First-principles data

Fe3O4 in Imma
functional: r2SCAN+U+rVV10
highest magnetic moment on any atom: 3.95 Bohr magnetons
magnetization: 0.62 T
magnetic energy difference ΔE = E_other − E_FM (lowest-energy other order): -197 meV per magnetic atom
measured: Fe3O4 (Fd-3m): ordered moment = 3.7 μB (powder, for Fe, 298 K, B (octahedral) site, room temperature uncertain); Fe3O4 (magnetite, Fd-3m): saturation magnetisation = 0.6 T (saturation)

monoclinic MgGd₂SiO₆ in P2₁/c
functional: GGA-PBE
highest magnetic moment on any atom: 6.80 Bohr magnetons
magnetization: 0.00 T
magnetic energy difference ΔE = E_other − E_FM (lowest-energy other order): -3 meV per magnetic atom